Calculated properties

With r2SCAN, we obtain for Zr10Hf2YC8O8 (No. 12) a net moment of 0.00 μB/formula unit.

With r2SCAN, we obtain for W10C9 (R-3m) a net moment of 0.00 μB/formula unit.

Calculations on GaSiTe3 (P-31m) with HSE06+D3 yield a net moment of 0.00 μB/formula unit.

Calculations on ZnMnGa4Se8 (zinc manganese gallium selenide) (No. 81) with r2SCAN+rVV10 yield a net moment of 0.00 μB/formula unit.

With r2SCAN, we obtain for Zr14Hf5ScLiO39 (No. 1) a net moment of 0.00 μB/formula unit.

Calculations on LiMoAlSi (lithium molybdenum aluminum silicide) (No. 216) with r2SCAN yield a net moment of 0.00 μB/formula unit.

Calculations on diyttrium carbide electride (No. 166) with SCAN yield a net moment of 0.34 μB/formula unit.

Calculations on YAl3O6 (yttrium aluminum oxide) (No. 26) with r2SCAN yield a net moment of 0.00 μB/formula unit.

With revTPSS, we obtain for Fe5Al4Si (iron aluminum silicide) (No. 166) a net moment of 2.27 μB/formula unit.

Calculations on intermetallic YRh5 (No. 191) with r2SCAN yield a net moment of 0.00 μB/formula unit.

Calculations on Ni8Sn (I4/mmm) with LDA yield a net moment of 1.67 μB/formula unit.

Calculations on intermetallic CoRhZn2 (No. 225) with PBEsol yield a net moment of 0.00 μB/formula unit.

With r2SCAN, we obtain for intermetallic MgTiNb2 (No. 164) (remark: the magnetic order is undecided) a net moment of 0.00 μB/formula unit.

With HSE06, we obtain for In2NF3 (No. 122) a net moment of 0.00 μB/formula unit.

With r2SCAN, we obtain for potassium strontium vanadate (No. 62) a net moment of 0.00 μB/formula unit.

Calculations on Be3Al4N6 (beryllium aluminum nitride) (No. 194) with HSE06 yield a net moment of 0.00 μB/formula unit.

Calculations on ZrTa2B4Bi2 (No. 71) with r2SCAN yield a net moment of 0.00 μB/formula unit.

Calculations on MnP-type chromium arsenide with SCAN (remark: in its own antiferromagnetic order) yield a net moment of 0.00 μB/formula unit.

Calculations on Ti2Os3Si (titanium osmium silicide) (No. 139) with r2SCAN yield a net moment of 0.00 μB/formula unit.

Calculations on intermetallic Ca3Ru2Au (No. 123) with r2SCAN (remark: doubtful; another spin order may be lower) yield a net moment of 2.47 μB/formula unit.

Calculations on B2 LiMg (Pm-3m) with r2SCAN+rVV10 yield a net moment of 0.00 μB/formula unit.

Calculations on Bi2Pd2Pt7Te6 (Cm) with r2SCAN+rVV10 yield a net moment of 0.00 μB/formula unit.

Calculations on Bi2DyO4Cl (No. 123) with r2SCANh (remark: 4f moments left out) yield a net moment of 0.00 μB/formula unit.

Calculations on CuAlTe2 (P-4m2) with r2SCAN+D4 yield a net moment of 0.00 μB/formula unit.